Simulation summary

formula & space group & case & functional & remark & result \\
\hline
Mo2 S8 Ta1 Ti1 & P6̄m2, No. 187 & [11̄00] axis strained uniaxially by +0.8% & HSE06+D3(BJ) & - & calculated band gap 0.00 eV \\
Rb2Ge3P3 & C2/m & - & r²SCAN+rVV10 & - & calculated smallest valence-to-conduction band separation at the same k-point 1.69 eV \\
double perovskite Ca₂ScNbO₆ & - & - & Boltzmann equation in r²SCAN & - & fractional contribution of intermode tunnelling to κ_ph at room temperature from the phonon Boltzmann equation in r2SCAN 14.44 %; max/min LTC anisotropy at room temperature (DFT-r2SCAN + BTE) 1.11; r2SCAN phonon thermal conductivity κ_ph in the direction of poorest heat conduction at room temperature 4.73 W/m·K; mean phonon Γ/ω at room temperature (r2SCAN BTE) 2.38 %; BTE-calculated mean phonon thermal conductivity κ_ph at room temperature using the r²SCAN functional 4.99 W/m·K \\
B7 Co1 Sc3 & Cmcm, No. 63 & - & r2SCAN meta-GGA & - & N_3d(E_F) of Sc in states/(eV·Sc atom) 0.58; N_3d(E_F) of Co in states/(eV·Co atom) 0.97; N_2p(E_F) of B in states/(eV·B atom) 0.12 \\
Ag1 Au4 Mg2 Sn1 & R3̄m, No. 166 & - & r2SCAN meta-GGA & - & tin electric field gradient (V_zz) 1.27 ×10²¹ V/m²; Sn-site field-gradient asymmetry parameter 0.00 \\
C₁₅H₁₉BBr₂Fe & P1̄, No. 2 & - & r²SCAN+rVV10 & - & electron occupation of the 3d subshell per iron atom 6.7; Fe 3d-band center vs. VBM (occupied states) -0.57 eV; electron occupation of the 2p subshell per boron atom 2.1; electron occupation of the 2p subshell per carbon atom 3.2; electron occupation of the 1s subshell per hydrogen atom 0.7; H 1s-band center vs. VBM (occupied states) -5.93 eV \\
Mg1 Ni9 Sb2 & P4/mmm, No. 123 & - & r2SCAN meta-GGA & metallic, and in good metals electrons carry most of the heat & B/G 2.03; longitudinal speed of sound 5.65 km s⁻¹; speed of sound (transverse waves) 3.08 km s⁻¹; average sound velocity 3.44 km s⁻¹; θ_D 444 K; lower limit of lattice thermal conductivity 1.2 W/m·K \\
Au1 Ba2 Zn3 & Fmmm, No. 69 & Cd atom occupying an Au lattice site (CdAu), 1/4 substitution & HSE06 hybrid DFT & - & energy of substitution 0.83 eV \\
chloroform & P6₃, No. 173 & at 8 GPa & HSE06+BSE & - & E_B of the lowest-lying direct exciton 1.422 eV; energy of the first bright exciton 5.372 eV; real part of the complex refractive index at 589 nm with excitonic effects 1.988 \\
Ca1 Mg1 P1 Sb1 Sr1 & Cmc2₁, No. 36 & - & r²SCAN and r²SCAN+rVV10 & - & refractive index for light polarized along the a axis 2.822; refractive index for polarisation parallel to the b-axis 2.771; index of refraction for c-polarized light 2.848 \\
Ir3 La3 Si7 & Amm2, No. 38 & 193Ir Mössbauer effect & r2SCAN meta-GGA & - & average isomer shift relative to Ir metal 0.87 mm/s \\
BaPt4As6 & C2/c & - & HSE06 with spin–orbit coupling & - & thermoelectric power of the undoped crystal along its lowest-resistivity direction at room temperature -650 μV/K; thermoelectric power of the undoped crystal along its lowest-resistivity direction at 600 K -357 μV/K; thermoelectric power of the undoped crystal along its lowest-resistivity direction at 900 K -264 μV/K \\
Ge2 Hf5 Si2 & Cmce, No. 64 & - & r2SCAN meta-GGA & - & Re ε_r at 633 nm wavelength 3.1; optical dielectric constant (imaginary part, 633 nm) 17 \\
monoclinic rubidium tantalate & C2/m, No. 12 & Pm atom occupying a Rb lattice site (PmRb), 4i position, fractional coordinates 0.34, 0, 0.26 & r²SCAN with HSE06 band edges & further charges may be stable & N_unpaired (excluding 4f, q = +2) 0.00; N_unpaired (excluding 4f, q = +1) 1 \\
Cl4 Na2 Np1 O2 & C2/m, No. 12 & - & r2SCAN meta-GGA & - & energy offset ΔE to the next same-spin valence band 0.86 eV; energy separation between the spin-up and spin-down valence-band maxima 0.84 eV \\
iron(II) oxide & C2/m, No. 12 & Fe 2p3/2 XPS peak & HSE06 hybrid DFT & - & BE relative to the VBM 705.27 eV \\